When KBa3Bi3SnO12 in R-3m is calculated with r²SCAN+rVV10, for the best-conducting or the mean polarisation, the lowest plasmon energy ħω_p (highest-conductivity or averaged polarization) is 1.57 eV.

We ran r²SCAN, for the best-conducting or the mean polarisation on the cobalt nickel silicide Co3NiSi8 in Pm-3m (remark: above a zero of ε1 at 1.75 eV that is too damped to count) and found that its lowest plasmon energy ħω_p (highest-conductivity or averaged polarization) is 21.12 eV.

When the barium actinium carbide BaAcC4 in C2/m (wavelength: 633, thickness: 10) is calculated with r²SCAN, for the best-conducting or the mean polarisation, the lowest plasmon energy ħω_p (highest-conductivity or averaged polarization) is 2.24 eV.

We ran r²SCAN, for the best-conducting or the mean polarisation on La9Co2Pb3 intermetallic in P-3m1 (remark: above a zero of ε1 at 1.11 eV that is too damped to count) and found that its lowest plasmon energy ħω_p (highest-conductivity or averaged polarization) is 10.11 eV.

We ran r²SCAN, for the best-conducting or the mean polarisation on the platinum indium germanide PtInGe in P4/nmm (remark: above a zero of ε1 at 4.81 eV that is too damped to count) and found that its lowest plasmon energy ħω_p (highest-conductivity or averaged polarization) is 14.19 eV.

When the barium strontium silicide Ba3SrSi4 in Pmm2 is calculated with r²SCAN, for the best-conducting or the mean polarisation (remark: above a zero of ε1 at 0.53 eV that is too damped to count), the lowest plasmon energy ħω_p (highest-conductivity or averaged polarization) is 10.86 eV.

We ran r²SCAN, for the best-conducting or the mean polarisation on Hg2In3 intermetallic in I-43d and found that its lowest plasmon energy ħω_p (highest-conductivity or averaged polarization) is 9.94 eV.

We ran r²SCAN, for the best-conducting or the mean polarisation on Sc8C3OS4 in R-3m and found that its lowest plasmon energy ħω_p (highest-conductivity or averaged polarization) is 1.28 eV.